Simulation summary

We ran optB88-vdW on Lu4ZrTi3O14 (space group R-3m) (remark: doubtful: it includes the strain energy of another functional's geometry) and found that its energy of mixing from Lu2Ti2O7 and Lu2Zr2O7 in the Fd-3m structure is 0.720 meV/atom.